Calculated properties

crystal, space group, method, result
Au1 Ga2 In1, #11, DFT-r2SCAN, plasma frequency 6.88 eV; root mean square (RMS) electron velocity on the Fermi surface 10.5 ×10⁵ m/s; product of electrical resistivity ρ and carrier mean free path λ 11.5 ×10⁻¹⁶ Ω m²; min. plasma freq. 5.77 eV; maximum plasma frequency 7.68 eV; ρλ product along the best axis 9.62 ×10⁻¹⁶ Ω m²
Al1 Cd1 Sb1 Te1, #160, r²SCAN+rVV10, modulus of rigidity 21 GPa; elastic modulus 55 GPa
Ag2 Ba1 In1, #166, DFT-r2SCAN, electronic density of states at the Fermi level N(EF) 0.50 per eV per atom
Ru4Al5Ge, Cmmm, DFT-r2SCAN, cell volume per atom 14 Å^3/atom